Computed values

Task: estimate the r²SCAN result for intermetallic SrMgAu (space group P-62m, hexagonal).
Answer: elastic constant (C11) 56.7 GPa, elastic constant (C12) 32.7 GPa, elastic constant (C13) 38.3 GPa, elastic constant (C33) 65.4 GPa and elastic constant (C44) 22.4 GPa

Q: What does HSE06 give for Tl2Y2UTe6 (space group C2/m)?
A: The calculated band gap is 1.40 eV.

Q: What does r²SCAN give for TiSb (space group P213)?
A: The field gradient Vzz (Ti) is 1.37 ×10²¹ V/m², the field gradient's asymmetry (Ti) is 0.00, the quadrupole coupling size (Ti) is 8.20 MHz, the highest NQR line (Ti) is 1.76 MHz, the field gradient Vzz (Sb) is -8.13 ×10²¹ V/m² and the field gradient's asymmetry (Sb) is 0.00.

Q: What does PBEsol give for a germanium substitutional on aluminum (next to 9 Al and 3 Mn) in intermetallic Mn5Al8 (space group R3m, rhombohedral) (substituted fraction x = 1/16)?
A: The lattice constant a is 12.51 Å, the lattice constant c is 7.588 Å, the mean distance from the doped site to its 12 nearest neighbours is 2.582 Å and the change in volume per atom is 0.368 %.

Task: estimate the r2SCAN + SOC result for electrons as charge carriers in BaZn3V2O8(OH)2 (space group R-3m, rhombohedral).
Answer: Seebeck coefficient at 900 K (doping 1e+18 per cm³) -804 μV/K, Seebeck coefficient at 900 K (doping 1e+19 per cm³) -606 μV/K, Seebeck coefficient at 900 K (doping 1e+20 per cm³) -407 μV/K and Seebeck coefficient at 900 K (doping 1e+21 per cm³) -208 μV/K

Q: What does r²SCAN give for LiLuO2 (space group Pnma)?
A: The net moment is 0.00 μB per atom.

Q: What does r²SCAN give for intermetallic La6Mg23Bi (space group Fm-3m, cubic)?
A: The unscreened plasma energy of free electrons is 1.93 eV, the lowest plasmon is 10.70 eV, the plasmonic quality −ε1/ε2 at 633 nm is 0.56, the sunlight absorbed by an opaque piece is 34 %, the daylight through a 10 nm film is 26 % and the mean interband ε2 from 800 to 2500 nm is 53.

Q: What does r2SCAN+rVV10 give for cesium thallium magnesium chloride (Cs2TlMgCl5) (space group Immm, orthorhombic)?
A: The electron density of states mass is 1.1 m_e, the effective density of conduction states at 300 K is 3.1e+19 per cm³, the distance to the next conduction band is 1.06 eV, the hole mass is 2.2 m_e, the hole density of states mass is 4.0 m_e and the effective density of valence states at 300 K is 2e+20 per cm³.

Task: estimate the r2SCANh result for Ga4GeSb2Se (space group I-42m, tetragonal).
Answer: calculated band gap 0.79 eV

Task: estimate the r²SCAN result for palladium indium selenide (Pd8In2Se) (space group P4/mmm, tetragonal).
Answer: interband ε2 (0.5 eV) 44, interband ε2 (0.75 eV) 69, interband ε2 (1 eV) 62, interband ε2 (1.25 eV) 50, interband ε2 (1.5 eV) 38 and interband ε2 (2 eV) 22

Q: What does r²SCAN give for Ba2SrHf2O7 (space group I4/mmm)?
A: The energy of formation is -3.50 eV per atom.

Q: What does r²SCAN give for intermetallic Sr3Al2Sn2 (space group Immm, orthorhombic)?
A: The plasma frequency is 2.30 eV, the rms Fermi velocity is 4.72 ×10⁵ m/s, the resistivity times mean free path is 46.5 ×10⁻¹⁶ Ω m², the lowest plasma frequency is 0.91 eV, the highest plasma frequency is 2.82 eV and the resistivity times mean free path along best axis is 28.7 ×10⁻¹⁶ Ω m².

Q: What does HSE06 give for the (1 0 0) surface plane of rubidium manganese hydride (Rb3MnH5) (space group I4/mcm, tetragonal) (Rb-terminated, with 2 H beneath, from the bulk band edges)?
A: The surface ionization energy is 3.97 eV.

Task: estimate the PBEsol result for alpha-SnS (space group Pnma) (-2.25% uniaxial strain along [010], other dimensions held).
Answer: lowest optical phonon at the zone centre (negative if imaginary) 37.41 cm⁻¹

Task: estimate the r²SCAN result for intermetallic Fe2RuPt8 (space group C2/m, monoclinic).
Answer: volume 14.8 Å³ per atom

Q: What does r²SCAN give for strontium lanthanum zirconium oxide (SrLa2ZrO6) (space group R3, rhombohedral) (remark: signs depend on the cell's orientation)?
A: The piezoelectric stress coefficient (e11) is -0.27 C/m², the piezoelectric stress coefficient (e14) is -0.02 C/m², the piezoelectric stress coefficient (e15) is -0.37 C/m², the piezoelectric stress coefficient (e22) is -0.10 C/m², the piezoelectric stress coefficient (e31) is -0.60 C/m² and the piezoelectric stress coefficient (e33) is -1.21 C/m².

Q: What does HSE06 give for intermetallic VPd3Au2 (space group Cmmm, orthorhombic) (remark: not the ground state)?
A: The calculated band gap is 0.00 eV.

Task: estimate the r2SCAN+DMFT at 600 K with no U on the anions, paramagnetic, from the conductivity under 0.5 eV result for titanium molybdenum nitride (TiMoN2) (space group Pmmn, orthorhombic).
Answer: plasma energy of the conductivity under 0.5 eV by DMFT 2.51 eV

Task: estimate the r2SCAN with HSE06 band edges result for Tb on Zr's site in Zr2ON2 (space group P1) (site 1a at 0.79 0.32 0.04) (remark: further charges may be stable; 4f levels left out).
Answer: transition level above valence band (0/-1) 0.14 eV and transition level below conduction band (0/-1) 2.51 eV

Q: What does r2SCAN+U, with HSE06's ε∞ give for zirconium vanadium oxide (Zr11VO24) (space group P1, triclinic)?
A: The highest vibration at Γ, with the longitudinal shift is 825 cm⁻¹ and the static birefringence is 0.59.

Task: estimate the r2SCAN+U shifted to the HSE06 gap result for zinc manganese fluoride (ZnMnF4) (space group Pnc2, orthorhombic).
Answer: refractive index at long wavelengths 1.51, electronic permittivity 2.29, refractive index at 589 nm 1.52, birefringence at long wavelengths 0.010, birefringence at 589 nm 0.010 and Abbe number 71

Task: estimate the r²SCAN result for Ca2Pt6As (space group C2/m).
Answer: plasma frequency 4.00 eV, rms Fermi velocity 4.90 ×10⁵ m/s, resistivity times mean free path 15.8 ×10⁻¹⁶ Ω m², lowest plasma frequency 3.48 eV, highest plasma frequency 4.65 eV and resistivity times mean free path along best axis 11.5 ×10⁻¹⁶ Ω m²

Q: What does r²SCAN give for MoPt2-type VNi2?
A: The plasma frequency is 5.40 eV, the rms Fermi velocity is 3.88 ×10⁵ m/s, the resistivity times mean free path is 6.87 ×10⁻¹⁶ Ω m², the lowest plasma frequency is 3.20 eV, the highest plasma frequency is 6.98 eV and the resistivity times mean free path along best axis is 4.23 ×10⁻¹⁶ Ω m².

Task: estimate the r2SCAN+rVV10 with HSE06 band edges result for the boron vacancy in boron thiophosphate (space group I222, orthorhombic).
Answer: unpaired electrons (charge +1) 0.00, unpaired electrons (charge 0) 1, unpaired electrons (charge -1) 0.00 and unpaired electrons (charge -2) 1